{"compound": "zinc-blende InP", "space_group": "F-43m", "system": "uniaxial strain ∥ [001]: -2.25%, transverse dimensions constant", "measured": "unstrained InP (zincblende, F-43m): electron mass = 0.077 m_e (300 K)", "method": "revPBE", "effective mass of electrons [mₑ]": 0.04}
{"compound": "NiTa2O6", "space_group": "P42/mnm", "method": "r2SCAN", "theoretical density [g cm⁻³]": 8.45, "energy relative to competing phases [meV atom⁻¹]": -31, "atomization energy per atom [eV atom⁻¹]": 6.87}
{"compound": "sodium copper nickel fluoride NaCuNiF6", "space_group": "Pc", "method": "r2SCAN+U", "theoretical density [g cm⁻³]": 4.08}
{"compound": "HoMgCu3Ag intermetallic", "space_group": "R3m", "system": "spin polarization neglected", "method": "r2SCAN", "heat of formation [eV atom⁻¹]": -0.20}
{"compound": "Tl2ScS2Cl", "space_group": "P21/m", "method": "r2SCAN", "bulk modulus [GPa]": 28}
{"compound": "OsBe4Si", "space_group": "P-6m2", "method": "r2SCAN", "theoretical density [g cm⁻³]": 7.60, "atomization energy per atom [eV atom⁻¹]": 4.91, "N(E_F) [per eV per atom]": 0.067}
{"compound": "zinc gallium selenide ZnGa2Se4", "space_group": "I-4", "system": "lattice fixed to that of ZnIn2Se4", "measured": "unstrained ZnGa2Se4 (defect chalcopyrite, I-4): band gap = 2.2 eV (298 K, approximate)", "method": "HSE06@PBE", "calculated energy band gap [eV]": 2.02}
{"compound": "MgZnSc4O8", "space_group": "F-43m", "method": "PBE", "theoretical density [g cm⁻³]": 3.850, "⟨d_NN⟩ [Å]": 2.069, "a [Å]": 8.818, "Sc-site bond length averaged over the 6 nearest neighbours [Å]": 2.128}
{"compound": "barium gold selenide BaAu2Se2", "space_group": "I41/amd", "method": "r2SCAN", "high-frequency relative permittivity": 6.04, "frequency of the lowest-lying optical mode [cm-1]": 23, "top of the phonon spectrum at Γ with the LO–TO correction applied [cm-1]": 247, "local-mode frequency of barium with the rest of the lattice clamped [cm-1]": 79}
{"compound": "Zr2HS3Cl3", "space_group": "P1", "method": "r2SCAN+rVV10", "calculated energy band gap [eV]": 2.41}
{"compound": "LiAu2Ga4 intermetallic", "space_group": "R-3m", "method": "a learned potential, quasi-harmonic to first order, on a structure that the potential relaxed and DFT didn't", "average linear thermal expansion coefficient at 300 K (machine-learning potential) [10⁻⁶/K]": 19.0, "Grüneisen γ (300 K, ML potential)": 2.05, "thermal pressure coefficient αK_T at 300 K (MLIP) [MPa/K]": 4.81, "linear thermal expansion coefficient along the a axis at 300 K from a machine-learning potential [10⁻⁶/K]": 18.6, "α_b (300 K, MLIP) [10⁻⁶/K]": 18.6, "α_c (300 K, MLIP) [10⁻⁶/K]": 19.8}
{"compound": "AlCu", "space_group": "P63/mmc", "method": "PBEsol", "N(E) within ~0.2 eV of E_F [states/eV per atom]": 0.398, "mean Fermi speed [10⁵ m/s]": 10.17}